First-principles data

At the r2SCAN+rVV10 level, Sr2MgTeO6 (space group No. 12) shows a volume per atom of 12.3 Å³/atom.

According to AMSET without the carriers' screening of phonons (r2SCAN's bands fitted to HSE06's, with spin-orbit coupling), AgMg2InSe4 (space group No. 8) has an electron mobility at 900 K (AMSET) of 48 cm² V⁻¹ s⁻¹, an AMSET power factor at 900 K and optimal electron doping of 4.0 μW/(cm K²), an AMSET-predicted Seebeck coefficient α at 900 K for 10¹⁹ cm⁻³ electron doping of -227 μV K⁻¹, a zT_max (n-type, 900 K, assumed κ_lat) of 0.29, an AMSET-calculated n-type mobility at 900 K along the axis with the second-highest mobility of 48 cm² V⁻¹ s⁻¹ and a polar optical phonon scattering rate of electrons in the pure crystal at 900 K of 171.9 per ps.

According to PBEsol, CsSc2S3 (space group P-3m1) has a crystallographic density Dx of 4.03 g/cc, a decomposition energy (negative if stable) of 6 meV atom⁻¹ and a density of states at the Fermi level of 0.29 per eV per atom.

At the r2SCAN level, SrPt2Ag3 (space group P6/mmm) shows a volume per atom of 20.2 Å³/atom.

According to r2SCAN with HSE06 band edges, a F_Se center in SrCu2GeSe4 (space group No. 40) (4b site (0.25, 0.05, 0.25), under growth conditions most favorable to the defect) has a defect formation energy ΔHD,q (q = +1, EF = EV) of 1.32 eV, a defect formation energy ΔHD,q (q = 0, EF = EV) of 2.49 eV and a defect formation energy ΔHD,q (q = -1, EF = EV) of 3.16 eV.

According to PBEsol, Ba2AgCuSb2 (space group No. 187) has a crystallographic density Dx of 6.512 g/cc, a mean nearest-neighbour distance of 2.984 angstrom, a unit cell dimension a of 4.682 angstrom, a unit-cell parameter c of 9.262 angstrom and a mean Ag-site bond distance (CN = 3) of 2.703 angstrom.

According to r2SCAN, ilmenite-type MgSnO3 (space group No. 148) has a minimum Sn–O interatomic distance of 2.03 angstrom and a minimum Mg–O interatomic distance of 2.06 angstrom.

According to r2SCAN shifted to the HSE06 gap + SOC, Rb2TlYCl6 (space group No. 14) has a real part of the refractive index at 589 nm with the electric field 28° off the a axis of 1.75, a RI at 589 nm (61° from the c axis) of 1.76 and a refractive index for 589 nm light polarised parallel to the b-axis of 1.77.

According to r2SCAN+rVV10, BaPd2Sb2 (space group No. 139) has a CIE 1976 lightness of 70, a colour parameter a* of 2, a b* of 4 and a C* value in CIELAB color space of 5.

At the r2SCAN level, La2OS2 (space group No. 36) shows an energy above the ground-state hull of 29 meV atom⁻¹, an energy of cohesion of 6.29 eV/atom and a crystallographic density Dx of 5.13 g/cc.

At the r2SCAN+rVV10 with HSE06 band edges level, an α-Al(100) contact on monoclinic ZnAs2(100) (remark: this method failed a lab check: a barrier's change between two metals on one substrate) shows a φBn of 0.480 eV and a φBp of 0.400 eV.

According to MS1, Mg6RhIn2 (space group P-62m) has an E_f of -0.26 eV/atom.

According to r2SCAN+rVV10, two-layer Nb3GeTe6 has a normal stiffness of 61.7 GPa/nm, a shear stiffness of 16.9 GPa/nm and an interlayer gap measured between outermost atom centers of 3.307 angstrom.

According to r2SCAN+U, NiSiF6 (space group No. 148) has a Weiss temperature θW of -0.45 K.

At the r2SCAN+rVV10 level, KHC2O4 (space group No. 14) shows a bulk modulus B of 27 GPa.

At the r2SCAN+rVV10 with HSE06 band edges level, a Vac_N center in C9H5N3 (space group No. 14) (4e site (0.38, 0.04, 0.66)) shows a zero-phonon line for hole capture in charge state -1 of 2.14 eV, a reorganisation energy λ for hole capture by a centre of charge -1 of 0.23 eV, an average phonon energy for hole capture in charge state -1 of 108 meV, a classical nonradiative hole-trapping barrier (defect charge -1 before capture) of 3.96 eV, a luminescence peak if a centre of charge -1 captures a hole radiatively of 1.91 eV and a spectral width of the emission at T = 300 K (h⁺ capture, initial q = -1) of 0.38 eV.

According to HSE06, the KSrRhH6 (110) surface (space group No. 216) (8.1 Å slab) has a surface electron affinity of 1.61 eV.

According to r2SCAN, Y2MgSnN (space group P4/mmm) has a minimum Mg–N interatomic distance of 2.19 angstrom, a minimum Y–N interatomic distance of 2.41 angstrom and a minimum Y–Sn interatomic distance of 3.26 angstrom.

According to r2SCAN, Y2Co2Zn (space group No. 127) has a Vzz at the Y nucleus of 5.26 ×10²¹ V/m², a ηQ(Y) of 0.12, a Vzz at the Co nucleus of 1.77 ×10²¹ V/m², a ηQ(Co) of 0.49, a magnitude of the Co quadrupole coupling constant of 18.0 MHz and a highest ν_NQR(Co) of 3.76 MHz.

According to r2SCAN, painite (CaAl9ZrO15(BO3)) (for T = 300 K) has a phonon frequency below which 50% of the heat is carried for a grain size of 100 nm of 114 cm⁻¹ and a phonon frequency below which 90% of the heat is carried for a grain size of 100 nm of 391 cm⁻¹.

According to HSE06, Li4Dy3HoTe8 (space group No. 166) (remark: 4f levels left out) has a calculated SOC-corrected band gap of 1.24 eV.

According to r2SCAN, BaCaLa2Rh (space group P4/mmm) has a Ba 5d partial density of states at the Fermi level per eV per Ba atom of 0.98, a Ca 3d partial density of states at the Fermi level per eV per Ca atom of 0.46, a La 5d partial density of states at the Fermi level per eV per La atom of 0.87, a La 4f partial density of states at the Fermi level per eV per La atom of 0.085 and a Rh 4d partial density of states at the Fermi level per eV per Rh atom of 0.19.

At the r2SCAN + SOC level, NaBa3SbO6 (space group No. 167) shows a valence-band spin splitting of 0.00 meV, a linear-in-k valence-band spin-splitting parameter of 0.00 eV Å, a spin-orbit-induced spin splitting in the conduction band of 0.00 meV and a SOC-induced spin-splitting parameter α (conduction band) of 0.00 eV Å.

At the r2SCAN level, Li4TaO5 (space group I4/m) (remark: has imaginary modes; may be too low, without LO-TO splitting) shows a highest lattice vibrational frequency of 788 cm⁻¹.